r2SCAN+rVV10 run on C13H6Br2ClN2O3Re in No. 2 finished: mean Cl Bader volume = 32.1 Å³
r2SCAN+rVV10 run on C11H13Cl2N3OPt in No. 2 finished: mean N Bader volume = 11.2 Å³, mean H Bader volume = 6.0 Å³, mean Pt Bader volume = 20.4 Å³, mean C Bader volume = 10.3 Å³, mean O Bader volume = 19.4 Å³, mean Cl Bader volume = 30.0 Å³
r2SCAN meta-GGA run on GaIn2Sc9 in No. 123 finished: mean Sc Bader volume = 16.9 Å³, mean In Bader volume = 39.9 Å³, mean Ga Bader volume = 35.7 Å³
r2SCAN+rVV10 run on Y3BiAs in Pnma finished: mean Y Bader volume = 19.8 Å³, mean Bi Bader volume = 44.1 Å³, mean As Bader volume = 34.1 Å³